Calculations on non-crystalline Te66Sb19Ge15 with HSE06 hybrid DFT (remark: a learned potential made the glass) yield a theoretical band gap excluding tail states of 1.161 eV. With HSE06 hybrid DFT, we obtain for amorphous Si18S82 (remark: a learned potential made the glass) a theoretical band gap excluding tail states of 3.535 eV. Calculations on amorphous As22Si7Te71 with HSE06 hybrid DFT (remark: a learned potential made the glass) yield a theoretical band gap excluding tail states of 1.317 eV.